DFT results

Formula; Symmetry; Functional; Volume of the unit cell (16 atoms) [Å³]
CdMgS2; Cmc21; DFT-r2SCAN; 358.6